MnHfO3 (Pnma) by DFT-r2SCAN -> cell volume (Z = 4) 233.0 Å³
Zn₂In₃ (P4/mbm, No. 127) by DFT (LDA) -> cell volume (10 atoms) 205.4 Å³
MgY₂GeO₆ (R-3, No. 148) by DFT-HSE06 -> cell volume (hexagonal axes) 328.1 Å³, number of atoms in the cell 30
NaBi2NbO6 (P21/c) by r2SCAN+D3(BJ)-ATM -> cell volume (20 atoms) 272.0 Å³
HfZrIr₃W (R3m, No. 160) by r2SCAN+D3(BJ) -> cell volume (hexagonal axes, Z = 3) 303.4 Å³
Ni₂PtAl₃ (P3m1, No. 156) by EAM (force field) (remark: doubtful: it relaxed to a cell whose proportions differ from the given one's by over 8%) -> cell volume 85.54 Å³, number of formula units Z 1
Nb₂NO (R-3m, No. 166) by DFT-PBEsol -> cell volume (hexagonal axes, Z = 3) 131.2 Å³
cristobalite-like BAsO₄ by SevenNet-0+D3(BJ) (machine-learned potential) -> cell volume (Z = 2) 139.9 Å³, volume per atom 11.66 Å³
rocksalt SrO by PET-MAD-S 1.6 (machine-learned potential) -> cell volume 137.8 Å³, number of atoms in the cell 8
Zn3(HPO4)(SeO3)2·H2O (P-1) by DFT-r2SCAN -> cell volume (40 atoms) 462.8 Å³, volume per atom 11.57 Å³
Pb₂Be₄S₃Se₃ (P3m1, No. 156) by vdW-DF3-opt2 -> cell volume (12 atoms) 252.0 Å³
CaSrZr₂O₆ (P4/mmm, No. 123) by rigid-ion Morse (force field) -> cell volume 142.1 Å³, number of formula units Z 1
LuNi₂F₈ (I-42m, No. 121) by PBE+U -> cell volume 257.6 Å³, number of atoms in the cell 22
Ti₄B₂N (P2₁/m, No. 11) by DFT-r2SCAN -> cell volume (14 atoms) 160.4 Å³, volume per atom 11.46 Å³
B2 RbI by DFT-r2SCAN -> cell volume 87.12 Å³, number of atoms in the cell 2, volume per atom 43.56 Å³
MnO₂ (Fm-3m, No. 225) by DFT-PBE -> cell volume (12 atoms) 109.2 Å³
Ca₂SmIr (Cmcm, No. 63) by DFT-PBEsol -> cell volume (Z = 4) 458.9 Å³
YMoN₂ (Pnma, No. 62) by DFT-r2SCAN -> cell volume 192.0 Å³, number of formula units Z 4, volume per atom 12.00 Å³
B19 VPt by HSEsol -> cell volume (Z = 2) 54.05 Å³
Sc₅InN₆ (P4/mmm, No. 123) by DFT-PBEsol -> cell volume (12 atoms) 137.3 Å³
Pb₃TeO₆ (P2₁/m, No. 11) by DFT (LDA) -> cell volume (20 atoms) 337.2 Å³
BaSbAsBi (Cm, No. 8) by DFT-PBEsol -> cell volume (16 atoms) 519.2 Å³
HfTiMnRh (P4mm, No. 99) by DFT-HSE06 -> cell volume (4 atoms) 60.07 Å³
Ca₃Cd₂AsP₃ (Cm, No. 8) by BEEF-vdW -> cell volume (18 atoms) 424.4 Å³
Ti₂NbCu₆ (P6/mmm, No. 191) by DFT-r2SCAN -> cell volume 118.5 Å³, number of atoms in the cell 9
Cd₈SSeTe₆ (Pmm2, No. 25) by MACE-MPA-0+D3(BJ) (machine-learned potential) -> cell volume 525.0 Å³, number of formula units Z 1
La2GeSiO7 (Cm) by DFT-PBE -> cell volume 343.7 Å³, number of atoms in the cell 22
Sc₂InSn₃ (I4₁/amd, No. 141) by DFT-r2SCAN -> cell volume 557.8 Å³, number of formula units Z 4
RbYTe2 (P63/mmc) by r2SCAN+rVV10 -> cell volume (Z = 2) 295.6 Å³
Na5Al3F14 (P4/mnc) by DFT-HSE06 -> cell volume 519.2 Å³, number of atoms in the cell 44, volume per atom 11.80 Å³
C3H8ON2 (Fdd2) by r2SCAN+rVV10 -> cell volume 943.0 Å³, number of formula units Z 8, volume per atom 8.420 Å³
CdSc2S4 (Fd-3m) by DFT-r2SCAN -> cell volume (56 atoms) 1250 Å³